Ti-Bi compound Ti2Bi (space group I4/mmm) / r²SCAN / permittivity at 633 nm (ε1): 6.4 / permittivity at 633 nm (ε2): 29
Mg2CdZnSe4 (space group P3m1), Al substituting for Cd, 1 in 4 / GGA-PBEsol / substitution energy: 0.50 eV
gallium selenite (space group P63/m), T = 600 K / r²SCAN / lattice thermal conductivity (a): 2.1 W/(m K) / lattice thermal conductivity (b): 2.1 W/(m K) / lattice thermal conductivity (c): 3.7 W/(m K)
gadolinium oxide (space group Ia-3) / r²SCAN / mean linear thermal expansion (1000 K): 8.1 ppm/K / mean linear thermal expansion (1300 K): 8.1 ppm/K
ScPSe2S2 (space group P-1), holes / HSE06 with spin–orbit coupling / Seebeck coefficient at 600 K (doping 1e+18 per cm³): 715 μV/K / Seebeck coefficient at 600 K (doping 1e+19 per cm³): 517 μV/K / Seebeck coefficient at 600 K (doping 1e+20 per cm³): 320 μV/K / Seebeck coefficient at 600 K (doping 1e+21 per cm³): 134 μV/K
cesium lithium cobalt bromide (CsLiCoBr4) (space group P21/m) / r2SCAN+U+rVV10 / mean Bader charge (Cs): 0.86 e / mean Bader charge (Li): 0.91 e / mean Bader charge (Co): 1.06 e / mean Bader charge (Br): -0.71 e
fluor-topaz (Al2SiO4F2) / r²SCAN / hole mass (along c): 1.8 m_e / hole mass (along a): 3.3 m_e / hole mass (along b): 6.2 m_e
RbSrFeBr5 (space group C2/c) / r2SCAN+U+rVV10 / mean Bader charge (Rb): 0.87 e / mean Bader charge (Sr): 1.59 e / mean Bader charge (Fe): 1.22 e / mean Bader charge (Br): -0.74 e
zirconium cobalt selenide (Zr4CoSe8) (space group C2/m) / PBEsol+DMFT / largest lasting moment of a d shell in the paramagnet: 1.785 μB / largest instantaneous moment of a d shell: 1.921 μB
nickel iron rhodium oxide (Ni2FeRhO6) (space group R3) / r2SCAN+U / formation energy: -1.18 eV/atom
Ti-Pt-Ga compound Ti2PtGa (space group P4/mmm) / r²SCAN / states at the Fermi level: 0.60 per eV per atom
ordered Ga0.5Al0.5P0.5Sb0.5 (space group Pm), neutral P vacancy (site 2 of 3), 24-site supercell, all Δμ = 0 relative to the elemental phases / r²SCAN / formation energy: 3.86 eV
Ba-Ca-Ag-Zn compound BaCaAgZn (space group Amm2) / r²SCAN / electrons per atom (filled shells, Ba 5p): 6.0 / band centre from the Fermi level (filled shells, Ba 5p): -14.18 eV / electrons per atom (filled shells, Ag 4d): 9.9 / band centre from the Fermi level (filled shells, Ag 4d): -5.03 eV / electrons per atom (filled shells, Zn 3d): 10 / band centre from the Fermi level (filled shells, Zn 3d): -7.41 eV
TcO2F (space group Imma) / r²SCAN / permittivity at 633 nm (ε1): -3.9 / permittivity at 633 nm (ε2): 3.1
C9H20LiN3O2S (space group P-1) / r2SCAN+rVV10 shifted to the HSE06 gap / onset of direct absorption at 1 per μm: 5.25 eV / computed onset above band gap: 0.04 eV / onset of direct absorption at 10 per μm: 6.08 eV / direct absorption at 589 nm: 0.00 per μm / efficiency of an ideal solar cell 0.5 μm thick by direct absorption: 0.0 %
copper silver phosphide (Cu5AgP2) (space group P-4) / r2SCAN+rVV10 / magnetic moment: 0.00 μB/atom
cesium osmium bromide (CsOsBr6) (space group R-3m), under 4 GPa pressure / HSE / computed band gap: 0.69 eV
scandium zirconium oxide (Sc4ZrO4) (space group I4/m) / WC (remark: doubtful: it includes the strain energy of another functional's geometry) / formation energy: -2.69 eV/atom
Ru-Cu-Al compound Ru3CuAl8 (space group Immm) / AM05 / density of states within about 0.4 eV of the Fermi level: 0.254 states/eV per atom
Sr-Ca-Ir-Zn compound SrCaIrZn (space group R3m) / r2SCAN+rVV10 / electrons per atom (filled shells, Ir 5d): 8.8 / band centre from the Fermi level (filled shells, Ir 5d): -2.08 eV / electrons per atom (filled shells, Zn 3d): 10 / band centre from the Fermi level (filled shells, Zn 3d): -7.26 eV
yttrium rhodium selenide (Y5RhSe4) (space group I4/mmm) / r²SCAN / interband ε2 (0.5 eV): 44 / interband ε2 (0.75 eV): 34 / interband ε2 (1 eV): 18 / interband ε2 (1.25 eV): 8.5 / interband ε2 (1.5 eV): 4.9 / interband ε2 (2 eV): 4.7
Ti5Nb5P6 (space group Amm2) / r²SCAN / mean Bader basin volume (Ti): 9.9 Å³ / mean Bader basin volume (Nb): 15.4 Å³ / mean Bader basin volume (P): 18.2 Å³
β-(AlxGa1−x)2O3 (x = 0.625)/β-(AlxGa1−x)2O3 (x = 0.25) interface on a (001) β-Al0.5Ga1.5O3 substrate / a dielectric-dependent hybrid with spin–orbit coupling / electron barrier from the first layer into the second: -0.762 eV / computed first layer's gap: 6.495 eV / computed second layer's gap: 5.547 eV
Ta-Pt compound TaPt3 (space group Pmmn) / r²SCAN / field gradient Vzz (Ta): 10.6 ×10²¹ V/m² / field gradient's asymmetry (Ta): 0.17 / quadrupole coupling size (Ta): 812 MHz / highest NQR line (Ta): 174 MHz